Simulation summary

[DFT-r2SCAN] Ti2Fe2Zn [Immm]: Ti local moment = -0.77 μ_B, Fe local moment = 1.90 μ_B
[DFT-r2SCAN] Rb3In3RhO8 [R-3m]: Rh local moment = 0.57 μ_B
[DFT-r2SCAN] HfZr2Fe2Pd2As4 [#6]: Hf local moment = -0.12 μ_B
[DFT-r2SCAN] ScMnNi4 [F-43m]: Sc local moment = -0.11 μ_B, Mn local moment = 4.04 μ_B, Ni local moment = 0.48 μ_B
[DFT-r2SCAN] Fe5Ga [#65]: Ga local moment = -0.12 μ_B
[DFT-r2SCAN] EuYCuSeS2 [#63]: Eu local moment = 6.85 μ_B
[DFT-r2SCAN] Ti2MnCoIr2Al2 [#115]: Ti local moment = -0.16 μ_B, Mn local moment = 3.47 μ_B, Co local moment = -1.58 μ_B
[r2SCAN+rVV10] Ba3IrPt [#166]: Ir local moment = 0.49 μ_B
[DFT-r2SCAN] Ta4NbCr [#123]: Cr local moment = 0.92 μ_B
[r2SCAN+U] CsRb2UF6 [#146]: U local moment = 2.46 μ_B
[r2SCAN+U] Ba4CuRe2O12 [#12]: Cu local moment = 0.73 μ_B
[DFT-r2SCAN] Ba4GaO [Pmn21]: Ga local moment = -0.03 μ_B
[r2SCAN+rVV10] BiUTe [#129]: U local moment = 2.72 μ_B, Te local moment = -0.06 μ_B
[DFT-r2SCAN] MnAu4 [#12]: Mn local moment = 4.29 μ_B [measured: MnAu4 (I4/m): ordered moment 4.15 μB (for Mn)]
[DFT-r2SCAN] Nb2MoCo [#123]: Mo local moment = -0.11 μ_B, Co local moment = 1.60 μ_B
[DFT-r2SCAN] Ti2RhCu [I4/mmm]: Ti local moment = 0.13 μ_B, Rh local moment = -0.05 μ_B
[DFT-r2SCAN] CuPd2PtO6 [#65]: Cu local moment = 0.60 μ_B, Pd local moment = -0.03 μ_B, Pt local moment = 0.04 μ_B
[r2SCAN+rVV10] Ra4US6 [#167]: U local moment = 1.92 μ_B
[DFT-r2SCAN] NaGd(SO4)2·H2O [#154]: Gd local moment = 6.90 μ_B
[DFT-r2SCAN] Nb2V3Fe [P63/mmc]: V local moment = -0.20 μ_B, Fe local moment = 1.73 μ_B
[DFT-r2SCAN] Ra3AmTa2O9 [#164]: Am local moment = 5.84 μ_B, Ta local moment = 0.07 μ_B
[DFT-r2SCAN] Mo4Mn2Al3C3 [C2/c]: Mn local moment = 2.75 μ_B
[DFT-r2SCAN] BaNiRhGe2 [I-4m2]: Ni local moment = 0.10 μ_B, Rh local moment = 0.05 μ_B
[DFT-r2SCAN] Fe5Rh2Pt5 [#12]: Rh local moment = 0.59 μ_B